We ran PBEsol on FeNi2Te4 [C2/m] and found that its unit cell volume is 268.2 Å³ and its number of formula units Z is 2.